HSE06 predicts that monoclinic bismuth niobate (C2/c) ((010) biaxial strain, ε = -1.5%) has a calculated electronic band gap of 3.70 eV. Measurements on unstrained BiNbO4 (phase not stated) find a band gap of 3.5 eV.
r²SCAN predicts that monoclinic Zr2Mo4Zn3C3 (C2/c) has a maximum ρλ over the transport axes of 29.1 ×10⁻¹⁶ Ω m².
r²SCAN predicts that the erbium bismuthide/SiGe(100) interface has an interfacial energy γ of 0.68 J m-2.
vdW-DF2 gives a neutral Zn vacancy in Ta2MoZn (P4/mmm) (32-atom cell) a DOS within ~0.4 eV of EF of 0.576 states/eV per atom.
r2SCAN+rVV10 gives monoclinic Ca2AgSb2 (C2/m) a number of electrons in occupied 4d states per Ag atom of 9.9, a DOS-weighted average of E − EF over occupied Ag 4d states of -5.37 eV, a number of electrons in occupied 5s states per Sb atom of 1.8, a DOS-weighted average of E − EF over occupied Sb 5s states of -9.65 eV, a number of electrons in occupied 5p states per Sb atom of 4.5 and a DOS-weighted average of E − EF over occupied Sb 5p states of -2.75 eV.
r²SCAN gives the (110) surface of Cu2O (Pn-3m) (ending in half a plane of Cu over CuO) a specific surface energy of 0.99 J m-2.
r2SCAN+rVV10 gives monoclinic LiCl·2H2O (P21/c) an in-plane me* of 0.51 m_e, an electron density-of-states effective mass of 0.51 m_e, a Nc at 300 K of 9e+18 cm⁻³, a CB1–CB2 separation of 1.65 eV, an effective mass of holes of 5.7 m_e and an in-plane hole effective mass of 4.3 m_e.
r²SCAN gives La3Zn3Ge2SbO14 (P321) a ΔE(VB1–VB2) of 0.00 eV.